Simulation summary

According to DFT (r2SCAN), Sr3Mg7Au4 [C2/m] has a closest Mg–Au contact distance of 2.76 angstrom and a closest Sr–Au contact distance of 3.26 angstrom.
According to DFT (PBEsol), CaLa2Ag6 [P6/mmm] (-0.8% uniaxial strain along [11-20]) has a calculated band gap of 0.00 eV.
At the DFT (r2SCAN) level, Zr2Zn3Al3 [Pmmm] shows an E_form of -0.48 eV per atom.
According to HSEsol, tetragonal YC2 [I4/mmm] has a density of states N(E) averaged over approximately EF ± 0.4 eV of 0.212 states/eV per atom.
At the DFT (r2SCAN) level, FeIr6Cu [P4/mmm] (remark: doubtful) shows an atomic volume of 13.8 Å³ per atom.
At the r2SCAN+U+rVV10 level, MgCr(CO3)2 [P-1] shows a max. atomic moment of 3.19 μB, a net magnetization of 0.00 T and a FM stabilisation energy against the most favourable competing order of -2 meV per magnetic atom.
According to r2SCAN+rVV10, CuTe2Br [P21/c] has an electron mass 14° off the ab-plane normal of 0.54 mₑ, an effective mass of electrons along the crystallographic b axis of 0.67 mₑ and a conduction-band effective mass at 14° from the a axis of 1.9 mₑ.
According to DFT (r2SCAN), YAgHg2F8 [I422] has a 4d-projected electron count per Ag site in the occupied bands of 10, a band center ε_4d − E_VBM of occupied Ag states of -0.41 eV, a 4d-projected electron count per Y site in the occupied bands of 0.9, a band center ε_4d − E_VBM of occupied Y states of -4.71 eV, a 5d-projected electron count per Hg site in the occupied bands of 9.9 and a band center ε_5d − E_VBM of occupied Hg states of -5.24 eV.
According to r2SCAN+D3(BJ), a 2D slab of Li2RuBr6 [P-31m] (N = 2 layers) (remark: doubtful: the run may have ended in a false, metastable or unconverged electronic or spin state) has a cleavage energy Ecl of 0.22 J m⁻².
According to DFT (r2SCAN), MgMnZn4 [F-43m] has an ωp of 3.71 eV, a root-mean-square Fermi velocity of 6.06 ×10⁵ m/s and an interconnect figure of merit ρλ of 23.3 ×10⁻¹⁶ Ω m².
At the DFT (r2SCAN) level, Ba3Rh2RuO9 [R3m] shows a magnetic moment per atom of 0.13 μB per atom.
According to DFT (r2SCAN), SrBOF3 [P21/c] has an E_form of -3.55 eV per atom.